Q: What does DFT-PBE give for ThRuSi (P4/nmm)?
A: The cell volume (Z = 2) is 123.4 Å³.

Task: estimate the DFT-r2SCAN result for In2Ga2AlSb5 (R3m).
Answer: cell volume (hexagonal axes) 944.6 Å³ and number of formula units Z 3

Q: What does DFT-r2SCAN give for AuSc15O16(SeO3)8 (P1)?
A: The cell volume is 866.6 Å³ and the number of formula units Z is 1.

Q: What does DFT-PBEsol give for KErH2 (P-3m1) (remark: doubtful)?
A: The cell volume (Z = 1) is 80.00 Å³ and the volume per atom is 20.00 Å³.

Task: estimate the AM05+U result for Pb2ZrTiO6 (P4/mmm).
Answer: cell volume (10 atoms) 132.6 Å³

Task: estimate the DFT-PBEsol result for rock-salt SrSe (Fm-3m).
Answer: cell volume 239.0 Å³ and number of atoms in the cell 8

Q: What does DFT-r2SCAN give for Rb2CuO2 (I4/mmm)?
A: The cell volume is 225.7 Å³ and the number of atoms in the cell is 10.

Q: What does MACE-MPA-0 (machine-learned potential) give for Sr2MgReS6 (I4/m) (remark: doubtful: it relaxed to a cell whose proportions differ from the given one's by over 8%)?
A: The cell volume is 434.0 Å³ and the number of atoms in the cell is 20.

Q: What does r2SCAN+rVV10 give for BeICl (Pbam)?
A: The cell volume (Z = 4) is 361.4 Å³.

Q: What does DFT (LDA) give for tetragonal BiOCl?
A: The cell volume is 106.0 Å³ and the number of formula units Z is 2.

Q: What does DFT-HSE06 give for CsThS2F (P2_1/m)?
A: The cell volume is 320.5 Å³, the number of atoms in the cell is 10 and the volume per atom is 32.05 Å³.

Q: What does DFT-PBEsol give for Rb3NaBr4 (Pm-3m)?
A: The cell volume is 299.4 Å³, the number of formula units Z is 1 and the volume per atom is 37.43 Å³.